First-principles data

| Formula | Symmetry | Theory | Result |
|---|---|---|---|
| ScZr2P (scandium zirconium phosphide) | Cmcm | DFT (r2SCAN) | main component V_zz of the EFG tensor at Sc -2.35 ×10²¹ V/m²; Sc quadrupolar asymmetry parameter η_Q 0.84; magnitude of the Sc quadrupole coupling constant 12.5 MHz; highest zero-field quadrupole resonance frequency of the Sc nuclei 2.48 MHz; main component V_zz of the EFG tensor at Zr 1.53 ×10²¹ V/m²; Zr quadrupolar asymmetry parameter η_Q 0.50 |
| Ni9Zn2Ga intermetallic | P4/mmm | DFT (r2SCAN) | main component V_zz of the EFG tensor at Zn 0.17 ×10²¹ V/m²; Zn quadrupolar asymmetry parameter η_Q 0.00; magnitude of the Zn quadrupole coupling constant 0.488 MHz; highest zero-field quadrupole resonance frequency of the Zn nuclei 0.147 MHz; main component V_zz of the EFG tensor at Ga -0.35 ×10²¹ V/m²; Ga quadrupolar asymmetry parameter η_Q 0.00 |
| MgAu2Zn4 intermetallic | P42/mnm | DFT (r2SCAN) | main component V_zz of the EFG tensor at Mg 2.42 ×10²¹ V/m²; Mg quadrupolar asymmetry parameter η_Q 0.18; magnitude of the Mg quadrupole coupling constant 11.6 MHz; highest zero-field quadrupole resonance frequency of the Mg nuclei 3.47 MHz; main component V_zz of the EFG tensor at Zn 4.58 ×10²¹ V/m²; Zn quadrupolar asymmetry parameter η_Q 0.37 |
| FrCuAmS3 | Cmcm | r²SCAN+rVV10 | main component V_zz of the EFG tensor at Fr 18.5 ×10²¹ V/m²; Fr quadrupolar asymmetry parameter η_Q 0.77; main component V_zz of the EFG tensor at Cu -0.58 ×10²¹ V/m²; Cu quadrupolar asymmetry parameter η_Q 0.74; magnitude of the Cu quadrupole coupling constant 3.07 MHz; highest zero-field quadrupole resonance frequency of the Cu nuclei 1.67 MHz |
| AgTaTeO6 | P-31c | DFT (r2SCAN) | main component V_zz of the EFG tensor at Te 1.31 ×10²¹ V/m²; Te quadrupolar asymmetry parameter η_Q 0.00; main component V_zz of the EFG tensor at O 9.15 ×10²¹ V/m²; O quadrupolar asymmetry parameter η_Q 0.37; magnitude of the O quadrupole coupling constant 5.66 MHz; highest zero-field quadrupole resonance frequency of the O nuclei 1.66 MHz |
| NiCuIn3 intermetallic | Imma | DFT (r2SCAN) | main component V_zz of the EFG tensor at Cu 0.58 ×10²¹ V/m²; Cu quadrupolar asymmetry parameter η_Q 0.74; magnitude of the Cu quadrupole coupling constant 3.08 MHz; highest zero-field quadrupole resonance frequency of the Cu nuclei 1.67 MHz |
| BaMgPdSn2 intermetallic | I-4m2 | DFT (r2SCAN) | main component V_zz of the EFG tensor at Sn -12.7 ×10²¹ V/m²; Sn quadrupolar asymmetry parameter η_Q 0.74 |
| Hf2CoZn intermetallic | P4/mmm | DFT (r2SCAN) | main component V_zz of the EFG tensor at Hf -10.2 ×10²¹ V/m²; Hf quadrupolar asymmetry parameter η_Q 0.76; magnitude of the Hf quadrupole coupling constant 835 MHz; highest zero-field quadrupole resonance frequency of the Hf nuclei 168 MHz; main component V_zz of the EFG tensor at Co 1.57 ×10²¹ V/m²; Co quadrupolar asymmetry parameter η_Q 0.17 |
| Ti2Pd4Pt intermetallic | C2/m | DFT (r2SCAN) | main component V_zz of the EFG tensor at Ti 1.16 ×10²¹ V/m²; Ti quadrupolar asymmetry parameter η_Q 0.13; magnitude of the Ti quadrupole coupling constant 6.94 MHz; highest zero-field quadrupole resonance frequency of the Ti nuclei 1.48 MHz |
| BaCaZn3 intermetallic | Cmcm | DFT (r2SCAN) | main component V_zz of the EFG tensor at Ba 6.42 ×10²¹ V/m²; Ba quadrupolar asymmetry parameter η_Q 0.59; magnitude of the Ba quadrupole coupling constant 36.7 MHz; highest zero-field quadrupole resonance frequency of the Ba nuclei 19.4 MHz; main component V_zz of the EFG tensor at Ca 0.56 ×10²¹ V/m²; Ca quadrupolar asymmetry parameter η_Q 0.62 |
| LaPd4In8 intermetallic | I4/mmm | DFT (r2SCAN) | main component V_zz of the EFG tensor at La 5.73 ×10²¹ V/m²; La quadrupolar asymmetry parameter η_Q 0.00; magnitude of the La quadrupole coupling constant 28.5 MHz; highest zero-field quadrupole resonance frequency of the La nuclei 6.12 MHz; main component V_zz of the EFG tensor at Pd -4.34 ×10²¹ V/m²; Pd quadrupolar asymmetry parameter η_Q 0.14 |
| Pu2NiSb4 | P-4m2 | r²SCAN+rVV10 | main component V_zz of the EFG tensor at Ni -1.05 ×10²¹ V/m²; Ni quadrupolar asymmetry parameter η_Q 0.93; magnitude of the Ni quadrupole coupling constant 4.09 MHz; highest zero-field quadrupole resonance frequency of the Ni nuclei 2.32 MHz |
| Bi3TeSe3 | P21/m | r²SCAN+rVV10 | main component V_zz of the EFG tensor at Te 13.6 ×10²¹ V/m²; Te quadrupolar asymmetry parameter η_Q 0.10 |
| C15H10BrNO2 | Cc | r²SCAN+rVV10 | main component V_zz of the EFG tensor at N -8.21 ×10²¹ V/m²; N quadrupolar asymmetry parameter η_Q 0.08; magnitude of the N quadrupole coupling constant 4.06 MHz; highest zero-field quadrupole resonance frequency of the N nuclei 3.12 MHz; main component V_zz of the EFG tensor at Br 85.6 ×10²¹ V/m²; Br quadrupolar asymmetry parameter η_Q 0.08 |
| CaCoZnGa2 | P4/mmm | DFT (r2SCAN) | main component V_zz of the EFG tensor at Ca 0.20 ×10²¹ V/m²; Ca quadrupolar asymmetry parameter η_Q 0.00; magnitude of the Ca quadrupole coupling constant 0.194 MHz; highest zero-field quadrupole resonance frequency of the Ca nuclei 0.042 MHz; main component V_zz of the EFG tensor at Co -1.65 ×10²¹ V/m²; Co quadrupolar asymmetry parameter η_Q 0.00 |
| Mn2O3(OH) | Pmc21 | r²SCAN+U | main component V_zz of the EFG tensor at H 2.96 ×10²¹ V/m²; H quadrupolar asymmetry parameter η_Q 0.04; magnitude of the H quadrupole coupling constant 0.204 MHz; highest zero-field quadrupole resonance frequency of the H nuclei 0.155 MHz |